DFT results

formula	space group	system	theory	remark	result
In$_2$BiTe$_3$	P$\bar{3}$m1	-	r²SCAN+rVV10, from the Fermi surface	-	directionally averaged Drude plasma energy 4.12 eV
Ir$_3$Ni$_4$	I4/mmm	(001) surface, top layer Ni, then Ir and Ni and, on the other side, top layer Ni, then Ir and Ir	r²SCAN	-	average surface formation energy 2.37 J/m2; mean direction-averaged surface stress (tensile positive) 0.1 N/m
Ni$_3$Co	I4/mmm	-	r²SCAN	-	d ln M/d ln V 0.61; bulk modulus B 216 GPa
Ti2WB2	P4/mbm	-	PBEsol	without LO-TO splitting	top zone-centre optical mode 675 cm-1
ordered V$_2$CSn$_{0.5}$Ge$_{0.5}$	P$\bar{6}$m2	-	r²SCAN	-	average volume per atom 13 A^3/atom
MgCo2O4	Fd-3m	temperature: 300	Boltzmann equation in the hybrid HSE06	-	average lattice thermal conductivity at 300 K from the Boltzmann transport equation (HSE06) 72.05 W/(m·K); lowest principal lattice thermal conductivity κ$_{lat}$ at T = 300 K with the HSE06 hybrid functional 72.0 W/(m·K); ratio of largest to smallest principal lattice thermal conductivity at 300 K from the phonon Boltzmann equation at the HSE06 level 1.00; mean ratio of phonon linewidth to phonon frequency at 300 K from the Boltzmann equation with HSE06 force constants 0.38 %; relative coherence contribution to the lattice thermal conductivity at 300 K (BTE, HSE06) 1.46 %
Cd2UOsO8	Cmmm	-	r²SCAN	-	electric field gradient (EFG) V$_{zz}$ at cadmium nuclei -6.96 ×10²¹ V/m²; Cd-site field-gradient asymmetry parameter 0.51
Rh$_6$FeMn	P4/mmm	-	r²SCAN	-	electric field gradient (EFG) V$_{zz}$ at manganese nuclei -0.54 ×10²¹ V/m²; Mn-site field-gradient asymmetry parameter 0.00; absolute value of the nuclear quadrupole coupling constant of manganese 4.28 MHz; highest Mn NQR frequency 1.29 MHz; electric field gradient (EFG) V$_{zz}$ at iron nuclei -1.01 ×10²¹ V/m²; Fe-site field-gradient asymmetry parameter 0.00
Mg$_7$Am$_6$H$_{26}$	C2/m	-	r²SCAN	-	total spin moment (SOC included) 41.14 μB per formula unit
Cr2ZrSbO8	Cmmm	-	r²SCAN+U	-	density of electronic states at ε$_F$ 0.30 per eV per atom
Zn4Si2O7(OH)2·H2O	Imm2	-	r²SCAN	-	max. EO coefficient r$_{ij}$ 0.88 pm/V; maximum electro-optic figure of merit n³r 3.85 pm/V; largest n³r divided by the dielectric constant along the field 0.71 pm/V
Cu$_2$SiS$_3$	Cmc2$_1$	$\mathrm{Si_{Cu}}$ center	r²SCAN with HSE06 band edges	further charges may be stable	ZPL (h⁺ capture at q = -1) 1.55 eV; E$_{rel}$ (h⁺ capture at q = -1) 0.68 eV; average phonon energy for hole capture in charge state -1 21 meV; ΔE$_b$ (classical, nonradiative hole capture, q = -1) 0.28 eV; emission peak energy for radiative hole capture in charge state -1 0.87 eV; luminescence band width at 300 K for capture of a hole by the defect with charge -1 0.45 eV
SrInP$_2$O$_8$	C2/m	-	r²SCAN	-	formation energy per atom -2.4 eV atom⁻¹
Ag3SnBr2F6	C2/m	-	r²SCAN	-	net magnetic moment μ 0.1 μB/atom
Ta3PdCu	I4mm	-	r²SCAN	-	real permittivity ε′ at 633 nm 5.6; ε$_2$ at 633 nm 24
Al$_2$Pd$_8$Mn	Immm	-	r²SCAN+SOC	-	MAE 0.17 meV per magnetic atom; anisotropy field 1.3 T; magnetic hardness parameter 1.39; upper limit of the energy product 22 kJ/m³; spin-only saturation magnetization μ₀M_s 0.33 T